At the DFT (r2SCAN) level, BIn3P4 in Amm2 shows a unit cell volume (16 atoms) of 350.2 Å³.
At the r2SCAN+U+rVV10 level, Ni7O24P6Tl4 in Cm shows a unit cell volume (82 atoms) of 987.3 Å³ and a volume per atom of 12.04 Å³.
According to r2SCAN+rVV10, AgNCO in Cmcm has a unit cell volume (Z = 4) of 228.8 Å³.
According to SOGGA, BaO12SrTa4 in P2/m has a unit cell volume of 241.7 Å³ and a number of formula units Z of 1.
According to BLYP, AgAlNi in I4mm has a unit cell volume (6 atoms) of 91.34 Å³.
At the hybrid DFT (HSE06) level, In4PSb3 in P-43m shows a unit cell volume (8 atoms) of 260.2 Å³.
According to DFT (PBE), löllingite-type ruthenium diarsenide has a unit cell volume of 103.0 Å³, a number of formula units Z of 2 and a volume per atom of 17.16 Å³.
According to r2SCAN+rVV10, GeMo2O7 in P2_1 has a unit cell volume (40 atoms) of 423.6 Å³.
At the DFT (r2SCAN) level, Sn3Ge2 in P4/mbm shows a unit cell volume of 239.8 Å³, a number of atoms in the cell of 10 and a volume per atom of 23.98 Å³.
At the r2SCAN+U level, Ag2NiNpO6 in R-3 shows a unit cell volume (hexagonal axes) of 364.5 Å³, a number of formula units Z of 3 and a volume per atom of 12.15 Å³.
According to PET-OMat-S (machine-learned potential), AgAl3 in P-6m2 has a unit cell volume of 67.08 Å³, a number of formula units Z of 1 and a volume per atom of 16.77 Å³.
According to DFT (PBEsol), rutile VO2 in P42/mnm has a unit cell volume of 57.76 Å³ and a number of formula units Z of 2.
At the r2SCAN+rVV10 level, KPPdS4 in P4_2/mnm shows a unit cell volume of 763.3 Å³ and a number of formula units Z of 4.
According to r2SCAN+rVV10, Zn3As2 (trizinc diarsenide) in P-3m1 has a unit cell volume of 90.25 Å³, a number of formula units Z of 1 and a volume per atom of 18.05 Å³.
At the optB88-vdW level, CO2 (carbon dioxide) in R-3c shows a unit cell volume (hexagonal axes) of 987.5 Å³ and a number of atoms in the cell of 72.
At the DFT (PBEsol) level, Br5Cs2STa in I4mm shows a unit cell volume of 599.5 Å³ and a number of atoms in the cell of 18.
At the DFT (LDA) level, CsKPH in P3m1 (remark: doubtful: it relaxed to a cell whose proportions differ from the given one's by over 8%) shows a unit cell volume (Z = 1) of 109.6 Å³.
At the r2SCAN+U level, FeGaLi2O4 in Pc shows a unit cell volume (16 atoms) of 174.9 Å³.
According to DFT (PBEsol), Li3Ag2F5 in Immm has a unit cell volume (20 atoms) of 209.2 Å³.
At the r2SCAN+rVV10 level, InScN2 in P-6m2 shows a unit cell volume of 55.88 Å³ and a number of formula units Z of 1.
At the rVV10 level, FeGe2 in I4/mcm shows a unit cell volume (Z = 4) of 178.3 Å³.
According to optB86b-vdW, Pt3Se2 in R32 has a unit cell volume (hexagonal axes) of 284.5 Å³ and a number of formula units Z of 3.
According to PET-MAD-S 1.6 (machine-learned potential), AsGaNiPd in Pmn2_1 has a unit cell volume of 118.8 Å³, a number of formula units Z of 2 and a volume per atom of 14.85 Å³.
According to hybrid DFT (HSE06), Ca3MoO6 in C2/m has a unit cell volume of 261.2 Å³ and a number of formula units Z of 2.
According to PET-OMat-S (machine-learned potential), In4NSb3 in Amm2 has a unit cell volume of 487.9 Å³ and a number of atoms in the cell of 16.
At the SCAN+rVV10 level, Ba2IrS6Zn in Fm-3m shows a unit cell volume (40 atoms) of 874.2 Å³.
At the DFT (LDA) level, Z phase (CrNTa) shows a unit cell volume of 64.15 Å³ and a number of atoms in the cell of 6.
According to DFT (r2SCAN), Pt4ThZr3 in Pmma has a unit cell volume (Z = 2) of 328.0 Å³.
At the DFT (r2SCAN) level, GeLi4O5 in C2/m shows a unit cell volume (Z = 12) of 975.6 Å³.
According to r2SCAN+rVV10, ZrSi2 in Cmcm has a unit cell volume of 199.9 Å³ and a number of atoms in the cell of 12.
According to DFT (r2SCAN), HfIr2 in Fd-3m has a unit cell volume of 398.1 Å³, a number of atoms in the cell of 24 and a volume per atom of 16.59 Å³.
According to hybrid DFT (HSE06), BaCaLiNbO5 in P4/nmm has a unit cell volume of 242.1 Å³, a number of formula units Z of 2 and a volume per atom of 13.45 Å³.